Q: What does r²SCAN+rVV10 give for CsLaS2 (space group No. 166)?
A: The density is 4.32 g/cm³, the energy above competing phases is -128 meV/atom and the cohesive energy is 4.98 eV/atom.

Q: What does PBE+D3(BJ) give for a sheet of As2S3 (space group P-1) (2 layers)?
A: The cleavage energy is 0.35 J/m².

Q: What does DFT-r2SCAN give for Re2Ti5Zn (space group No. 123)?
A: The density is 8.92 g/cm³, the cohesive energy is 5.30 eV/atom and the states at Fermi level is 0.864 per eV per atom.

Task: estimate the DFT (LDA) result for fluoroperovskite caesium calcium fluoride.
Answer: calculated smallest direct gap 7.246 eV